At the r2SCAN level, K2NaYCl6 in R-3 (+1.5% biaxial strain in the (0001) plane) shows a volume of 29.2 Å³ per atom.
According to strained cells' stresses (r2SCAN), ZnCu2GeTeS3 in Cm has a longitudinal modulus, as AMSET was given it of 117 GPa.